Calculated properties

Calculations on apatite-type barium chloroarsenate with r²SCAN yield a stiffness coefficient c11 of 91.5 GPa, a stiffness coefficient c12 of 33.9 GPa, a stiffness coefficient c13 of 45.1 GPa, a stiffness coefficient c33 of 123 GPa and a stiffness coefficient c44 of 29.7 GPa.
With r2SCAN+U, we obtain for monoclinic Y₂MnFeO₆ (P2₁/c, no. 14) a stiffness coefficient c46 of -3.9 GPa.
With r²SCAN, we obtain for rhombohedral NaErO₂ (R-3m, no. 166) a stiffness coefficient c11 of 254 GPa, a stiffness coefficient c12 of 66.1 GPa, a stiffness coefficient c13 of 35.8 GPa, a stiffness coefficient c33 of 135 GPa, a stiffness coefficient c44 of 40.7 GPa and a stiffness coefficient c14 of -8.1 GPa.
Calculations on tetragonal ScMg₄ (I4/mmm, no. 139) with r²SCAN yield a stiffness coefficient c11 of 71.0 GPa, a stiffness coefficient c12 of 19.4 GPa, a stiffness coefficient c13 of 41.2 GPa, a stiffness coefficient c33 of 44.6 GPa, a stiffness coefficient c44 of 52.3 GPa and a stiffness coefficient c66 of 32.6 GPa.